Calculations on rhombohedral Au1 Cs2 Na1 [R-3m] with DFT-PBE yield a conventional cell volume (hexagonal axes) of 746.3 Å³ and a number of formula units Z of 3.

With DFT-r2SCAN, we obtain for tetragonal Fe2 Si2 Th1 [I4/mmm] a conventional cell volume of 164.3 Å³ and a number of formula units Z of 2.

Calculations on cubic Ni1 Si1 Ta1 [F-43m] with DFT-PBEsol yield a conventional cell volume (12 atoms) of 176.5 Å³.

Calculations on triclinic Mo1 S4 Ta1 [P1] with r2SCAN+D3(BJ) yield a conventional cell volume (6 atoms) of 111.1 Å³.

Calculations on Ru11Pt [Pmm2] with PET-OMat-S (machine-learned potential) yield a conventional cell volume of 166.9 Å³ and a number of atoms in the cell of 12.

Calculations on hexagonal P4 Si3 [P6_3/m] with PET-OMat-S (machine-learned potential) yield a conventional cell volume (14 atoms) of 304.9 Å³.

Calculations on rhombohedral Ba3 O9 Sc4 [R-3] with DFT-r2SCAN yield a conventional cell volume (hexagonal axes) of 691.2 Å³ and a number of atoms in the cell of 48.

With r2SCAN+rVV10, we obtain for cubic As1 Li2 Na1 [Fm-3m] a conventional cell volume (Z = 4) of 258.6 Å³.

Calculations on monoclinic Br1 Cs2 I3 [C2/m] with DFT-PBEsol yield a conventional cell volume of 608.7 Å³ and a number of formula units Z of 2.

With DFT-PBE, we obtain for hexagonal Au1 Ga1 Mg1 [P6_3/mmc] a conventional cell volume (Z = 2) of 110.1 Å³.

Calculations on PbSn2C3 [P3m1] with DFT-r2SCAN yield a conventional cell volume of 101.3 Å³ and a number of atoms in the cell of 6.

With AM05, we obtain for Hf2N2S [I4/mmm] a conventional cell volume of 196.4 Å³ and a number of formula units Z of 2.

With DFT-PBE, we obtain for Pb2SnHfO6 [P4/mmm] a conventional cell volume (10 atoms) of 141.9 Å³.

Calculations on tetragonal Hg1 Mg1 S4 Zn2 [I-42m] with DFT-r2SCAN yield a conventional cell volume (16 atoms) of 348.5 Å³ and a volume per atom of 21.78 Å³.

Calculations on tetragonal Al1 Hf2 Nb1 O8 [I-4] with DFT-r2SCAN yield a conventional cell volume of 252.5 Å³ and a number of atoms in the cell of 24.

Calculations on rhombohedral ordered Mg0.875Cd0.125O [R-3m] with DFT-r2SCAN yield a conventional cell volume (hexagonal axes, 48 atoms) of 466.4 Å³.

With r2SCANh, we obtain for cubic Cu4 S5 W1 [F-43m] a conventional cell volume of 955.6 Å³, a number of formula units Z of 4 and a volume per atom of 23.89 Å³.

With DFT-PBEsol, we obtain for tetragonal Ge1 In2 Te1 [I-42d] a conventional cell volume of 516.2 Å³ and a number of atoms in the cell of 16.

With vdW-DF-cx, we obtain for wurtzite aluminum antimonide a conventional cell volume of 118.1 Å³, a number of formula units Z of 2 and a volume per atom of 29.54 Å³.

With DFT (LDA), we obtain for monoclinic Al1 As4 Ga2 In1 [Cm] a conventional cell volume of 381.1 Å³, a number of formula units Z of 2 and a volume per atom of 23.82 Å³.

Calculations on hexagonal Rh3 Ta1 [P6_3/mmc] with DFT-HSE06 yield a conventional cell volume (Z = 2) of 113.9 Å³.

Calculations on orthorhombic Fe6 Ni5 Zn1 [Cmmm] with DFT-r2SCAN yield a conventional cell volume (24 atoms) of 273.4 Å³.

With DFT-PBEsol, we obtain for Sc5Sb3 [P4/nmm] a conventional cell volume of 367.2 Å³ and a number of formula units Z of 2.

With DFT-r2SCAN, we obtain for LaMgCu [P-62m] a conventional cell volume (9 atoms) of 215.0 Å³.